{"compound": "Sn₂CoGe", "space_group": "Cmce", "method": "DFT (r2SCAN)", "volume of the conventional unit cell [Å³]": 607.4, "number of formula units Z": 8}
{"compound": "TiZrTe₄", "space_group": "P2/m", "method": "rVV10", "volume of the conventional unit cell [Å³]": 178.0, "number of formula units Z": 1, "volume per atom [Å³]": 29.66}
{"compound": "Zr₆CN", "space_group": "P312", "method": "PET-OMAD-S (machine-learned potential)", "volume of the conventional unit cell (Z = 1) [Å³]": 142.9}
{"compound": "FeCo₃Sc₂", "space_group": "P6₃/mmc", "method": "DFT (PBEsol)", "volume of the conventional unit cell [Å³]": 158.1, "number of atoms in the cell": 12, "volume per atom [Å³]": 13.18}
{"compound": "PbTlRbS₂", "space_group": "P2₁/m", "method": "r²SCAN+rVV10", "volume of the conventional unit cell [Å³]": 310.5, "number of atoms in the cell": 10}
{"compound": "BiPt₂Sc₅", "space_group": "I4/mcm", "method": "DFT (r2SCAN)", "volume of the conventional unit cell [Å³]": 692.8, "number of atoms in the cell": 32}
{"compound": "Si₂GeSn", "space_group": "Ama2", "method": "r²SCAN-L", "volume of the conventional unit cell [Å³]": 387.5, "number of formula units Z": 4, "volume per atom [Å³]": 24.22}
{"compound": "HfVO4", "space_group": "I-4m2", "method": "MACE-MPA-0 (machine-learned potential)", "volume of the conventional unit cell (12 atoms) [Å³]": 154.2}
{"compound": "YCu2HgP2", "space_group": "P-3m1", "method": "DFT (r2SCAN)", "volume of the conventional unit cell (6 atoms) [Å³]": 110.5}
{"compound": "Ag₂TlCsBr₃Cl", "space_group": "P1", "method": "DFT (r2SCAN)", "volume of the conventional unit cell (8 atoms) [Å³]": 279.5, "volume per atom [Å³]": 34.93}
{"compound": "ReHfN", "space_group": "P4/nmm", "method": "DFT (r2SCAN)", "volume of the conventional unit cell [Å³]": 76.14, "number of atoms in the cell": 6}
{"compound": "MnP5O15", "space_group": "P21/m", "method": "r²SCAN+U+rVV10", "volume of the conventional unit cell (42 atoms) [Å³]": 559.9, "volume per atom [Å³]": 13.33}